Calculated properties

Crystal  Space group  Theory  Result
CaHOBr  P63mc, no. 186  HSEsol+SOC  cell volume (Z = 2) 134.6 Å³
PtPd4Ge  P-6m2, no. 187  r2SCAN  cell volume 91.05 Å³; number of formula units Z 1
Co2N  Pbcn, no. 60  r2SCAN  cell volume 109.8 Å³; number of atoms in the cell 12
Al3In2As2Sb3  R3m, no. 160  PET-OMat-S (machine-learned potential)  cell volume (hexagonal axes) 897.3 Å³; number of atoms in the cell 30
FeYO3  Imma, no. 74  r2SCAN  cell volume (20 atoms) 229.0 Å³
AgCuAl2S2Te2  C2  HISS  cell volume 387.0 Å³; number of atoms in the cell 16; volume per atom 24.19 Å³
MnMgGe  P4/nmm, no. 129  r2SCAN+rVV10  cell volume 104.0 Å³; number of atoms in the cell 6; volume per atom 17.34 Å³
PbTeO3  R3m, no. 160  r2SCANh  cell volume (hexagonal axes, Z = 3) 298.4 Å³
In4Ga2As3Sb3  C2  PET-MAD-S 1.6 (machine-learned potential)  cell volume (Z = 2) 706.8 Å³
RuLi2Sb2  Cmcm, no. 63  PBEsol  cell volume 418.7 Å³; number of formula units Z 4
B2O3-I  -  r2SCAN  cell volume (15 atoms) 136.8 Å³
galena (PbS)  Fm-3m  r2SCAN  cell volume (Z = 4) 213.2 Å³
Nd2CoMnO6  P21/c  r2SCAN+U  cell volume (20 atoms) 232.0 Å³
OsSb2  Pnnm, no. 58  rev-vdW-DF2  cell volume (6 atoms) 130.9 Å³; volume per atom 21.82 Å³
CsKLuInCl6  R3  optB88-vdW  cell volume (hexagonal axes, 30 atoms) 986.5 Å³
Ce2AsTe3  P-4m2  r2SCAN+rVV10  cell volume (6 atoms) 172.9 Å³
Ac2MgO4  I4/mmm, no. 139  HSE06  cell volume 203.6 Å³; number of formula units Z 2; volume per atom 14.55 Å³
Mg4CsPAs2  P4/mmm, no. 123  MACE-MPA-0 (machine-learned potential)  cell volume 215.2 Å³; number of atoms in the cell 8; volume per atom 26.90 Å³
C6O3N6  P21, no. 4  HSE06+D3  cell volume 404.7 Å³; number of atoms in the cell 30; volume per atom 13.49 Å³
AgSi26C27  F-43m, no. 216  r2SCAN  cell volume (216 atoms) 2266 Å³
GaInMgTe4  I-4, no. 82  r2SCAN  cell volume 478.2 Å³; number of formula units Z 2
scheelite-type VYO4  I41/a, no. 88  OFR2  cell volume (24 atoms) 279.6 Å³
Rb  Im-3m, no. 229  PBE  cell volume 181.4 Å³; number of atoms in the cell 2
Mn3CoMgO8  C2/m, no. 12  r2SCAN+U  cell volume 279.2 Å³; number of atoms in the cell 26
FeLi2O2  Immm, no. 71  PBEsol  cell volume 93.43 Å³; number of atoms in the cell 10; volume per atom 9.343 Å³
Ga5AlAg8  Pm, no. 6  PBEsol  cell volume (14 atoms) 231.7 Å³
Fe2CaSe4  P4/nbm, no. 125  r2SCAN  cell volume (14 atoms) 342.9 Å³
Zr2CuSb3  P-4m2, no. 115  PBEsol  cell volume 128.7 Å³; number of formula units Z 1
K4SeS  P4/mmm, no. 123  r2SCAN  cell volume 214.8 Å³; number of formula units Z 1
VTiGe2  P4/mmm, no. 123  MACE-MPA-0 (machine-learned potential)  cell volume 64.79 Å³; number of atoms in the cell 4
Tl3RhSr  I4mm, no. 107  r2SCAN  cell volume 279.1 Å³; number of formula units Z 2; volume per atom 27.91 Å³
W2Nb3Ni  Pmmm  PET-OMat-S (machine-learned potential)  cell volume (Z = 1) 100.2 Å³; volume per atom 16.71 Å³